Formula & Symmetry & Case & Method & Result \\
\hline
CsCl-type MgPd & Pm-3m & (111) surface, ending in Pd over Mg & r2SCAN meta-GGA & work function 4.4 eV \\
Pm$\bar{3}$m NdZn(110) on top of P4/nmm SnO(001) & - & - & r2SCAN+rVV10 & shortest distance across 3.08 Å; interface dipole -0.46 eV \\